DFT results

ordered CdSe0.25S0.25Te0.5 in P4/mmm by GGA-PBEsol → volume of the conventional unit cell 194.1 Å³, number of atoms in the cell 8
W2OsN in P63/mmc by r²SCAN → volume of the conventional unit cell 100.5 Å³, number of atoms in the cell 8
BaNiZn3 in Cmcm by r²SCAN → volume of the conventional unit cell 391.4 Å³, number of atoms in the cell 20
LaAl2Si2 in P-3m1 by PET-MAD-S 1.6 (machine-learned potential) → volume of the conventional unit cell (Z = 1) 109.4 Å³
NdTiN2 in R-3m by GGA-PBE → volume of the conventional unit cell (hexagonal axes) 153.5 Å³, number of atoms in the cell 12, volume per atom 12.79 Å³
Ba2InAsO6 in Fm-3m by DFT-LDA → volume of the conventional unit cell 512.1 Å³, number of atoms in the cell 40
ZrNiZnAl in P-3m1 by PET-OMat-S (machine-learned potential) → volume of the conventional unit cell (Z = 2) 127.0 Å³, volume per atom 15.87 Å³
RhAuSn4 in P4/mmm by r²SCAN → volume of the conventional unit cell 138.3 Å³, number of atoms in the cell 6, volume per atom 23.05 Å³
barium magnesium tantalate in P-3m1 by GGA-PBEsol → volume of the conventional unit cell 202.4 Å³, number of formula units Z 1
cubic PbTiO3 in Pm-3m by GGA-PBE → volume of the conventional unit cell (Z = 1) 62.76 Å³, volume per atom 12.55 Å³
ScCuIn2 in I4/mmm by r²SCAN+rVV10 → volume of the conventional unit cell (16 atoms) 305.9 Å³
Nd2Ni2Ga in Immm by r²SCAN → volume of the conventional unit cell (10 atoms) 196.2 Å³
Sc2CoGe2 in C2/m by r²SCAN → volume of the conventional unit cell (20 atoms) 339.8 Å³, volume per atom 16.99 Å³
TiWRe2 in Fm-3m by r²SCAN+rVV10 → volume of the conventional unit cell (16 atoms) 240.3 Å³
PbTaCSn in P3m1 by PW91 → volume of the conventional unit cell 89.40 Å³, number of atoms in the cell 4
Pd2In3 in P-3m1 by MACE-MPA-0 (machine-learned potential) → volume of the conventional unit cell 103.2 Å³, number of formula units Z 1
InGa2AlO6 in Cm by SevenNet-l3i5 (machine-learned potential) → volume of the conventional unit cell 229.2 Å³, number of formula units Z 2
YScN2 in P3m1 by PET-MAD-S 1.6 (machine-learned potential) → volume of the conventional unit cell 155.9 Å³, number of atoms in the cell 12, volume per atom 12.99 Å³
Sn2BO3Br in P321 by r²SCAN → volume of the conventional unit cell (7 atoms) 136.5 Å³
Rb2PtAs2 in Cmcm by HSE → volume of the conventional unit cell (Z = 4) 628.2 Å³, volume per atom 31.41 Å³
HI in Cmc21 by r²SCAN+D4 → volume of the conventional unit cell (8 atoms) 233.6 Å³
ordered Zr0.5Ti0.5 in Amm2 by r²SCAN → volume of the conventional unit cell (20 atoms) 407.8 Å³
Nb6WAl in Cmmm by GGA-PBEsol → volume of the conventional unit cell 272.1 Å³, number of formula units Z 2
ScTaO4 in P-4m2 by GGA-PBE → volume of the conventional unit cell 64.99 Å³, number of atoms in the cell 6, volume per atom 10.83 Å³
RbAuS in Cmcm by optB88-vdW → volume of the conventional unit cell (Z = 4) 359.8 Å³
MgCoSn in P4/nmm by GGA-PBEsol → volume of the conventional unit cell (Z = 2) 106.4 Å³, volume per atom 17.73 Å³
Hg2SSe in R3m by PET-OMat-S (machine-learned potential) → volume of the conventional unit cell (hexagonal axes) 346.4 Å³, number of formula units Z 3
Ba3Al2As4 in Pnma by r²SCAN → volume of the conventional unit cell (36 atoms) 1061 Å³
La6P4TeSe in C2/m by r²SCAN → volume of the conventional unit cell 695.5 Å³, number of formula units Z 2
rhenium triboride in P-6m2 by r²SCAN → volume of the conventional unit cell 33.60 Å³, number of atoms in the cell 4
Sc2WN4 in Fd-3m by r²SCAN → volume of the conventional unit cell 681.5 Å³, number of atoms in the cell 56
silver tungsten sulfide in I-42m by r²SCAN+rVV10 → volume of the conventional unit cell (Z = 2) 335.4 Å³